Crystal; Symmetry; Functional; Remark; Energy of formation [eV/atom]
rhombohedral AlGa3P3Sb; #160; PET-OMat-S (machine-learned potential); -; -0.30
orthorhombic VAg3S2Te2; #35; mBEEF; -; -0.38
tetragonal Ag4Si; #121; SOGGA; doubtful: it includes the strain energy of another functional's geometry; 0.07
cubic Zr3YN4; #221; MACE-MPA-0 (machine-learned potential); -; -1.73
orthorhombic FeZrSi2; #62; DFT (r2SCAN); -; -0.56
tetragonal In4Sr; #139; DFT-PBEsol; -; -0.30
orthorhombic In3SeS2; #63; r2SCAN+rVV10; -; -0.68
trigonal Al2Ni2Ge; #164; DFT (r2SCAN); -; -0.47
monoclinic Cu5RhNi2; #12; DFT (r2SCAN); -; 0.07
triclinic MnYBaSe4; #2; r2SCAN+rVV10; -; -1.70
tetragonal NiPt3; #123; PET-OMat-S (machine-learned potential); -; -0.06
SbGa2NAs2; Imm2; vdW-DF2; doubtful: it includes the strain energy of another functional's geometry; 0.20
Ag6PtF12; R-3; DFT (r2SCAN); -; -1.36
rhombohedral Ag3Ca4Ge; #166; DFT (r2SCAN); -; -0.41
rhombohedral FeMn3Si4; #146; DFT (r2SCAN); -; -0.32
Al3BC; P63/mmc; DFT (r2SCAN); -; -0.19